First-principles data

compound  space group  theory  remark  result
TiSi2O6  C2/c  DFT-r2SCAN  -  conventional cell volume (36 atoms) 419.0 Å³
FeTh2N4  I4/mmm  DFT-r2SCAN  -  conventional cell volume (Z = 2) 198.4 Å³
HgIn  R-3m  DFT-r2SCAN  doubtful: the k-mesh, or the interpolation on it, may be too coarse  conventional cell volume (hexagonal axes) 153.9 Å³; number of atoms in the cell 6
NiZrF6  Fm-3m  DFT-PBEsol  -  conventional cell volume (Z = 4) 506.3 Å³
LiAuSb  P-43m  DFT-r2SCAN  -  conventional cell volume 267.5 Å³; number of atoms in the cell 12
Mn4AlFeCo2C8  C2  DFT-HSE06  doubtful  conventional cell volume 343.6 Å³; number of atoms in the cell 32
Be4Se3S  P-43m  PET-OMAD-S (machine-learned potential)  -  conventional cell volume (8 atoms) 129.4 Å³; volume per atom 16.18 Å³
SrPtGe3  I4mm  r²SCAN+rVV10  -  conventional cell volume 203.3 Å³; number of atoms in the cell 10; volume per atom 20.33 Å³
LuSbTe  P4/nmm  r²SCAN+rVV10  -  conventional cell volume (6 atoms) 160.3 Å³
GdInS2  R-3m  MACE-MPA-0 (machine-learned potential)  -  conventional cell volume (hexagonal axes) 322.7 Å³; number of atoms in the cell 12
OsPt3  R-3m  DFT-r2SCAN  -  conventional cell volume (hexagonal axes) 358.6 Å³; number of atoms in the cell 24
Zn6S4TeSe  R3  SevenNet-0 (machine-learned potential)  -  conventional cell volume (hexagonal axes, 36 atoms) 800.9 Å³
Ta4Fe2NiPtSn4  I-4  AM05  -  conventional cell volume (Z = 2) 428.5 Å³; volume per atom 17.85 Å³
Ta4Ru3Co  I4/mmm  SevenNet-0 (machine-learned potential)  -  conventional cell volume 254.8 Å³; number of atoms in the cell 16; volume per atom 15.93 Å³
thortveitite-type cadmium pyrovanadate  -  MACE-MPA-0 (machine-learned potential)  -  conventional cell volume (Z = 2) 329.1 Å³
Zr8MgAl  P4/m  TM  -  conventional cell volume 219.4 Å³; number of atoms in the cell 10